Simulation summary

Compound & Space group & Functional & Remark & Result \\
\hline
wurtzite ZnTe & P63mc & PBE & - & volume of the conventional unit cell (Z = 2) 118.1 Å³ \\
V$_3$Fe$_3$C$_4$ & No. 38 & PBE & - & volume of the conventional unit cell (20 atoms) 184.2 Å³ \\
Mo$_2$Sb$_3$O$_9$(BO$_3$) & No. 1 & r2SCAN & - & volume of the conventional unit cell (Z = 1) 274.3 Å³ \\
RhCu$_4$Al$_3$ & No. 156 & r2SCAN & - & volume of the conventional unit cell 105.7 Å³; number of formula units Z 1; volume per atom 13.22 Å³ \\
HfTi$_4$Zn$_5$ & No. 123 & r2SCAN & - & volume of the conventional unit cell 156.9 Å³; number of formula units Z 1 \\
AlBPSb & No. 156 & PBEsol & - & volume of the conventional unit cell (4 atoms) 77.07 Å³ \\
Ba2AgAu4Sb3 & P-4m2 & PBEsol & - & volume of the conventional unit cell (Z = 1) 250.7 Å³ \\
LaTiNbO$_6$ & No. 163 & PBEsol & - & volume of the conventional unit cell (18 atoms) 239.3 Å³ \\
GaAlN$_2$ & No. 129 & r2SCAN & - & volume of the conventional unit cell 70.71 Å³; number of formula units Z 2 \\
LiTl2YbCl6 & P21/c & r2SCAN+rVV10 & - & volume of the conventional unit cell (20 atoms) 512.8 Å³; volume per atom 25.64 Å³ \\
AlBP$_2$ & No. 187 & rev-vdW-DF2 & - & volume of the conventional unit cell 81.70 Å³; number of formula units Z 1; volume per atom 20.43 Å³ \\
boron phosphide & No. 194 & LDA & - & volume of the conventional unit cell 62.38 Å³; number of atoms in the cell 4; volume per atom 15.60 Å³ \\
CsAu(NH$_3$) & No. 15 & r2SCAN & - & volume of the conventional unit cell (Z = 8) 865.4 Å³; volume per atom 18.03 Å³ \\
Ba2La2AsP & Imma & HSE03 & - & volume of the conventional unit cell (24 atoms) 786.5 Å³; volume per atom 32.77 Å³ \\
Mn$_2$Rh$_2$S$_5$ & No. 12 & r2SCAN+rVV10 & - & volume of the conventional unit cell 2496 Å³; number of formula units Z 16; volume per atom 17.33 Å³ \\
tetragonal cesium azide & - & r2SCAN & - & volume of the conventional unit cell (16 atoms) 349.4 Å³ \\
SnBr2 & P42/mnm & SCAN & - & volume of the conventional unit cell 217.1 Å³; number of formula units Z 2 \\
NbRu3 & P63/mmc & LDA & - & volume of the conventional unit cell (8 atoms) 113.0 Å³; volume per atom 14.13 Å³ \\
Sc3Mn2Ag & P4/mmm & r2SCAN & doubtful: it relaxed to a cell whose proportions differ from the given one's by over 8% & volume of the conventional unit cell (6 atoms) 117.2 Å³ \\
rhombohedral LN & No. 161 & r2SCAN & - & volume of the conventional unit cell (hexagonal axes, Z = 6) 317.3 Å³; volume per atom 10.58 Å³ \\
Mg$_2$Hg$_2$Se$_3$S & No. 6 & PBEsol & - & volume of the conventional unit cell 212.7 Å³; number of formula units Z 1 \\
VIr$_2$O$_6$ & No. 136 & PBE+U & - & volume of the conventional unit cell (18 atoms) 194.2 Å³ \\
Ta5Cr & P-3m1 & r2SCAN & - & volume of the conventional unit cell 102.1 Å³; number of formula units Z 1 \\
Y$_4$Sc$_6$Zr$_4$Rh$_9$B$_{22}$ & No. 191 & r2SCAN & - & volume of the conventional unit cell (45 atoms) 547.2 Å³ \\